Simulation summary

Compound, Symmetry, Functional, Result
triclinic PtRh2Se5, "P-1, No. 2", r2SCAN+rVV10, unit cell volume (Z = 10) 1562 Å³
Ga4AlP2As3, R3m, PET-OMat-S+D3(BJ) (machine-learned potential), volume of the unit cell (hexagonal axes) 653.6 Å³; number of atoms in the cell 30
monoclinic Bi7F11O5, "C2, No. 5", vdW-DF3-opt2, conventional cell volume (Z = 2) 686.8 Å³
cubic AuCuSi, "F-43m, No. 216", r²SCAN, cell volume (12 atoms) 189.5 Å³; volume per atom 15.79 Å³
PtNi6Au, P4/mmm, PBEsol, unit-cell volume (8 atoms) 94.81 Å³; volume per atom 11.85 Å³
A15 AuTi3, -, r²SCAN, cell volume 131.8 Å³; number of atoms in the cell 8
trigonal HfSSe3Sn, "P3m1, No. 156", MACE-MPA-0+D3(BJ) (machine-learned potential), unit cell volume (Z = 1) 147.4 Å³; volume per atom 24.57 Å³
Cd2Cu4S3Se3, P3m1, PET-MAD-S 1.6 (machine-learned potential), conventional cell volume 251.3 Å³; number of formula units Z 1
rhombohedral AsBi4Ga3In2, "R3m, No. 160", PBEsol, volume of the conventional unit cell (hexagonal axes) 969.0 Å³; number of atoms in the cell 30
orthorhombic CSeSnZn, "I2_12_12_1, No. 24", PBE+D3, unit cell volume 315.6 Å³; number of atoms in the cell 16
trigonal Ba2H6Mg, "P-3m1, No. 164", HSE06, unit cell volume 125.7 Å³; number of formula units Z 1
BaCaLa2Ir, P4/mmm, mBEEF, conventional cell volume (Z = 1) 191.8 Å³; volume per atom 38.35 Å³